1. CaPt3P in P4/nmm: DFT-r2SCAN maximum phonon wavenumber 472 1/cm, phonon band centre 158 1/cm, equivalent Debye temperature for the first phonon frequency moment 303 K, widest gap in the phonon density of states 111 1/cm, ZPE 29.4 meV per atom, specific isochoric heat capacity c_v at T = 298 K 0.178 J g⁻¹ K⁻¹
2. Be2SnSiAs4 in I-4, (101) surface, ending in As over Be and As, from the bulk band edges: DFT-HSE06 E_vac − E_CBM 3.81 eV